Computed values

## HgP2 (#33), substitutional O on the P site (OP), Wyck. 4a, frac. coords. 0.01 0.73 0.15
HSE06 hybrid DFT results
(1−/1+) transition level above the valence band: 1.20 eV
(1−/1+) transition level below the conduction band: 0.72 eV

## sulvanite-type NbCu3Te4, Nb self-interstitial (Nb(i))
r2SCAN+rVV10 with HSE06 band edges results
(1+/2+) double donor level above the valence band: 0.35 eV
(1+/2+) double donor level below the conduction band: 1.17 eV
(0/1+) donor level above the valence band: 1.03 eV
(0/1+) donor level below the conduction band: 0.49 eV
(1−/0) acceptor level above the valence band: 1.33 eV
(1−/0) acceptor level below the conduction band: 0.19 eV

## clinopyroxene MgGeO3, Ge vacancy defect (VGe)
HSE06 hybrid DFT results
(4−/3−) transition level above the valence band: 3.82 eV
(4−/3−) transition level below the conduction band: 0.77 eV

## Cu2O3 (#43), O vacancy defect (VO), at (0.02, 0.33, 0.12) on the 16b Wyckoff position
r2SCAN with HSE06 band edges results
remark: further charges may be stable
(1+/2+) double donor level above the valence band: 1.17 eV
(1+/2+) double donor level below the conduction band: 0.37 eV
(0/1+) donor level above the valence band: 1.54 eV
(0/1+) donor level below the conduction band: 0.01 eV

## hexagonal-diamond Ge (#194), substitutional Ga atom (GaGe)
r2SCAN with HSE06 band edges results
(1−/0) acceptor level above the valence band: 0.02 eV
(1−/0) acceptor level below the conduction band: 0.37 eV
measured: Ge (Fd-3m): defect level above the valence band 0.011 eV (for Ga, acceptor, approximate); Ge (diamond, Fd-3m): defect level above the valence band 0.0108 eV (for Ga, acceptor, substitutional)

## MoS2 (#194), substitutional Ni on the Mo site (NiMo)
r2SCAN+rVV10 with HSE06 band edges results
remark: The perfect crystal gains by a distortion that a defect or a carrier set off in another calculation, so it is probably unstable at 0 K, and these numbers are for the undistorted form
(0/1+) donor level above the valence band: 0.27 eV
(0/1+) donor level below the conduction band: 1.47 eV
(1−/0) acceptor level above the valence band: 0.95 eV
(1−/0) acceptor level below the conduction band: 0.79 eV
(2−/1−) double acceptor level above the valence band: 1.64 eV
(2−/1−) double acceptor level below the conduction band: 0.11 eV

## Ca5B3O9F (#8), B vacancy defect (VB), Wyck. 2a, frac. coords. 0.35 0 0.68
r2SCAN with HSE06 band edges results
(1+/2+) double donor level above the valence band: 0.61 eV
(1+/2+) double donor level below the conduction band: 5.43 eV
(1−/1+) transition level above the valence band: 2.03 eV
(1−/1+) transition level below the conduction band: 4.01 eV
(2−/1−) double acceptor level above the valence band: 3.82 eV
(2−/1−) double acceptor level below the conduction band: 2.22 eV

## Mg3WO6 (R-3), interstitial Mg
DD-RSH-CAM results
remark: further charges may be stable
(1+/2+) double donor level above the valence band: 4.36 eV
(1+/2+) double donor level below the conduction band: 1.97 eV
(0/1+) donor level above the valence band: 4.83 eV
(0/1+) donor level below the conduction band: 1.50 eV

## SnBa2 (#62), substitutional C on the Sn site (CSn)
HSE06 hybrid DFT results
(1+/2+) double donor level above the valence band: 0.05 eV
(1+/2+) double donor level below the conduction band: 0.32 eV
(0/1+) donor level above the valence band: 0.06 eV
(0/1+) donor level below the conduction band: 0.30 eV

## monoclinic ZrO2 (P21/c), Ga on Zr's site next to Ge on Zr's site
r2SCAN meta-GGA results
remark: a level of Ga_Zr–Ge_Zr may be missing
(1−/0) acceptor level above the valence band: 0.31 eV
(3−/1−) transition level above the valence band: 3.19 eV

## Cu2ZnSnS4 (I-4), Sn vacancy
HSE06 hybrid DFT results
(2−/1−) double acceptor level above the valence band: 1.04 eV
(2−/1−) double acceptor level below the conduction band: 0.27 eV

## AlCuTeSe (#9), substitutional N on the Se site (NSe)
HSE06 hybrid DFT results
(1−/0) acceptor level above the valence band: 0.07 eV
(1−/0) acceptor level below the conduction band: 2.09 eV

## tetragonal rutile SnO2, defect pair of substitutional In on the Sn site and substitutional Al on the Sn site (InSn–AlSn)
PBE0 results
remark: the host may rearrange around Al_Sn–In_Sn(+1)
(0/1+) donor level above the valence band: 1.14 eV

## wurtz-stannite CdCu2SiSe4, substitutional Mg on the Cu site (MgCu)
HSE06 hybrid DFT results
remark: further charges may be stable
(0/1+) donor level above the valence band: 1.55 eV
(0/1+) donor level below the conduction band: 0.02 eV

## CsAsSe2 (Pbca), P on Se's site, site 8c at 0.02 0.63 0.72
HSE06 hybrid DFT results
remark: further charges may be stable
(1−/0) acceptor level above the valence band: 0.82 eV
(1−/0) acceptor level below the conduction band: 1.18 eV

## Si, defect pair of a substitutional Zn atom and a substitutional P atom (ZnSi–PSi)
r2SCAN meta-GGA results
(1−/0) acceptor level above the valence band: 0.17 eV

## sapphire (Al2O3), interstitial Ru atom (Ru(i))
HSE06 hybrid DFT results
remark: further charges may be stable
(2+/3+) triple donor level above the valence band: 1.70 eV
(2+/3+) triple donor level below the conduction band: 6.40 eV
(1+/2+) double donor level above the valence band: 5.42 eV
(1+/2+) double donor level below the conduction band: 2.67 eV

## ordered Cd0.5Zn0.5SiP2 (#82), substitutional C on the P site (CP)
DD-RSH-CAM results
(1−/1+) transition level above the valence band: 0.18 eV
(1−/1+) transition level below the conduction band: 2.01 eV

## amorphous SrTiO3, interstitial C, mean over sites
HSE06 hybrid DFT results
remark: this method failed its lab check; a learned potential made the glass; often metastable
(1−/1+) transition level above the valence band: 3.62 eV
(1−/1+) transition level below the conduction band: 1.18 eV

## Mg2SiO4 (#164), Mg antisite on the Si site (MgSi)
HSE06 hybrid DFT results
(2−/1−) double acceptor level above the valence band: 2.28 eV
(2−/1−) double acceptor level below the conduction band: 4.39 eV

## Sc2C3N6 (#167), N self-interstitial (N(i))
HSE06 hybrid DFT results
(1−/1+) transition level above the valence band: 2.59 eV
(1−/1+) transition level below the conduction band: 2.08 eV
(3−/1−) transition level above the valence band: 3.20 eV
(3−/1−) transition level below the conduction band: 1.47 eV

## GeS2 (P42/nmc), Ni on Ge's site
r2SCAN+rVV10 with HSE06 band edges results
remark: further charges may be stable
(1−/0) acceptor level above the valence band: 1.04 eV
(1−/0) acceptor level below the conduction band: 1.22 eV
(2−/1−) double acceptor level above the valence band: 1.78 eV
(2−/1−) double acceptor level below the conduction band: 0.48 eV

## SrAl2GeO6 (C2/c), Ga on Ge's site
r2SCAN with HSE06 band edges results
remark: further charges may be stable
(1−/0) acceptor level above the valence band: 2.04 eV
(1−/0) acceptor level below the conduction band: 3.57 eV

## ScCuBaTe2Se (#63), substitutional Mg on the Cu site (MgCu)
HSE06 hybrid DFT results
remark: further charges may be stable
(0/1+) donor level above the valence band: 1.00 eV
(0/1+) donor level below the conduction band: 0.02 eV